Heusler Pd2MnGe (space group Fm-3m) / r²SCAN / E above hull: 63 meV/atom / cohesive energy: 4.25 eV atom⁻¹ / N(E$_F$): 0.41 per eV per atom / γ$_{band}$: 3.88 mJ/(mol K²) / density: 9.55 g/cm3
C$_3$Cr$_4$Ga$_3$Sc$_2$ (space group C2/c) / r²SCAN / E above hull: 0.0 meV/atom / cohesive energy: 4.87 eV atom⁻¹ / N(E$_F$): 0.34 per eV per atom / γ$_{band}$: 9.6 mJ/(mol K²) / density: 5.97 g/cm3
Cl$_9$Mn$_2$RbTl$_3$ (space group P$\bar{3}$m1) / r2SCAN+U+rVV10 / E above hull: 86 meV/atom / N(E$_F$): 0.15 per eV per atom / γ$_{band}$: 5.2 mJ/(mol K²) / density: 4.22 g/cm3 / formation energy per atom including spin-orbit coupling: -1.373 eV atom⁻¹
AlGaZr (space group Pnma) / r²SCAN / E above hull: 0.0 meV/atom / cohesive energy: 4.68 eV atom⁻¹ / N(E$_F$): 0.17 per eV per atom / γ$_{band}$: 1.20 mJ/(mol K²) / density: 5.91 g/cm3
Al$_2$MgZn (space group I4/mmm) / r²SCAN / E above hull: 93 meV/atom / cohesive energy: 2.56 eV atom⁻¹ / N(E$_F$): 0.34 per eV per atom / γ$_{band}$: 3.20 mJ/(mol K²) / density: 3.50 g/cm3
Al$_2$CCo$_2$La$_2$ (space group C2/m) / r²SCAN / E above hull: 55 meV/atom / cohesive energy: 4.94 eV atom⁻¹ / N(E$_F$): 0.44 per eV per atom / γ$_{band}$: 7.21 mJ/(mol K²) / density: 5.75 g/cm3
LaRuZn$_4$ (space group Cmmm) / r²SCAN / E above hull: 107 meV/atom / cohesive energy: 2.90 eV atom⁻¹ / N(E$_F$): 0.46 per eV per atom / γ$_{band}$: 6.48 mJ/(mol K²) / density: 6.91 g/cm3
CaCo2AsN (space group Cmcm) / r²SCAN / E above hull: 0.0 meV/atom / cohesive energy: 4.42 eV atom⁻¹ / N(E$_F$): 0.60 per eV per atom / γ$_{band}$: 7.10 mJ/(mol K²) / density: 6.02 g/cm3
Sc5TiAl6 (space group Immm) / r²SCAN / E above hull: 43 meV/atom / cohesive energy: 4.29 eV atom⁻¹ / N(E$_F$): 0.44 per eV per atom / γ$_{band}$: 12.4 mJ/(mol K²) / density: 3.23 g/cm3
Hg3PF6 (space group P-31m) / r²SCAN / E above hull: 15 meV/atom / cohesive energy: 3.00 eV atom⁻¹ / N(E$_F$): 0.09 per eV per atom / γ$_{band}$: 2.0 mJ/(mol K²) / density: 7.68 g/cm3 / formation energy per atom including spin-orbit coupling: -1.997 eV atom⁻¹
SrVOSe2 (space group C2/m) / r²SCAN / E above hull: 98 meV/atom / cohesive energy: 4.79 eV atom⁻¹ / N(E$_F$): 0.28 per eV per atom / γ$_{band}$: 3.30 mJ/(mol K²) / density: 5.31 g/cm3
IrLa$_8$S$_3$Se$_4$ (space group R$\bar{3}$m) / r2SCAN+rVV10 / E above hull: 0.0 meV/atom / cohesive energy: 6.01 eV atom⁻¹ / N(E$_F$): 0.51 per eV per atom / γ$_{band}$: 19.4 mJ/(mol K²) / density: 6.57 g/cm3 / formation energy per atom including spin-orbit coupling: -2.162 eV atom⁻¹
MgRhGa (space group P-6m2) / r²SCAN / E above hull: 64 meV/atom / cohesive energy: 3.88 eV atom⁻¹ / N(E$_F$): 0.31 per eV per atom / γ$_{band}$: 2.22 mJ/(mol K²) / density: 6.90 g/cm3
Al$_3$W (space group C2/m) / r²SCAN / E above hull: 0.0 meV/atom / cohesive energy: 4.89 eV atom⁻¹ / N(E$_F$): 0.04 per eV per atom / γ$_{band}$: 0.36 mJ/(mol K²) / density: 7.35 g/cm3 / formation energy per atom including spin-orbit coupling: -0.182 eV atom⁻¹
Ba$_5$Pt$_2$Sn (space group I4/mcm) / r²SCAN / E above hull: 23 meV/atom / cohesive energy: 3.86 eV atom⁻¹ / N(E$_F$): 0.78 per eV per atom / γ$_{band}$: 14.72 mJ/(mol K²) / density: 6.71 g/cm3 / formation energy per atom including spin-orbit coupling: -0.732 eV atom⁻¹
MgSn$_3$Sr$_3$ (space group C2/m) / r²SCAN / E above hull: 26 meV/atom / cohesive energy: 3.12 eV atom⁻¹ / N(E$_F$): 0.23 per eV per atom / γ$_{band}$: 3.78 mJ/(mol K²) / density: 4.66 g/cm3 / formation energy per atom including spin-orbit coupling: -0.716 eV atom⁻¹
Cr2AsTe6 (space group P-31m) / r2SCAN+rVV10 / E above hull: 32 meV/atom / cohesive energy: 3.07 eV atom⁻¹ / N(E$_F$): 0.38 per eV per atom / γ$_{band}$: 8.19 mJ/(mol K²) / density: 6.61 g/cm3 / formation energy per atom including spin-orbit coupling: -0.234 eV atom⁻¹
Zr3Fe2Cu (space group P4/mmm) / r²SCAN / E above hull: 92 meV/atom / cohesive energy: 5.12 eV atom⁻¹ / N(E$_F$): 0.81 per eV per atom / γ$_{band}$: 11.46 mJ/(mol K²) / density: 7.38 g/cm3
Ca2AgAu3Al4 (space group P-4m2) / r²SCAN / E above hull: 16 meV/atom / cohesive energy: 3.77 eV atom⁻¹ / N(E$_F$): 0.42 per eV per atom / γ$_{band}$: 9.9 mJ/(mol K²) / density: 7.31 g/cm3 / formation energy per atom including spin-orbit coupling: -0.627 eV atom⁻¹
Au$_2$Ge$_2$MgSr (space group P$\bar{3}$m1) / r²SCAN / E above hull: 39 meV/atom / cohesive energy: 3.57 eV atom⁻¹ / N(E$_F$): 0.35 per eV per atom / γ$_{band}$: 4.92 mJ/(mol K²) / density: 8.51 g/cm3 / formation energy per atom including spin-orbit coupling: -0.564 eV atom⁻¹
AuPd$_4$Se$_8$ (space group F$\bar{4}$3m) / r²SCAN / E above hull: 49 meV/atom / cohesive energy: 3.34 eV atom⁻¹ / N(E$_F$): 0.45 per eV per atom / γ$_{band}$: 13.9 mJ/(mol K²) / density: 7.02 g/cm3 / formation energy per atom including spin-orbit coupling: -0.255 eV atom⁻¹
Ca3Y (space group R-3m) / r²SCAN / E above hull: 65 meV/atom / cohesive energy: 2.53 eV atom⁻¹ / N(E$_F$): 1.00 per eV per atom / γ$_{band}$: 9.44 mJ/(mol K²) / density: 2.16 g/cm3
RhSb$_4$SnZr$_{10}$ (space group I422) / r²SCAN / E above hull: 24 meV/atom / cohesive energy: 5.48 eV atom⁻¹ / N(E$_F$): 0.72 per eV per atom / γ$_{band}$: 27.0 mJ/(mol K²) / density: 7.72 g/cm3 / formation energy per atom including spin-orbit coupling: -0.747 eV atom⁻¹
YIn2F4 (space group I4/mmm) / r²SCAN / E above hull: 130 meV/atom / cohesive energy: 4.74 eV atom⁻¹ / N(E$_F$): 0.11 per eV per atom / γ$_{band}$: 1.89 mJ/(mol K²) / density: 3.87 g/cm3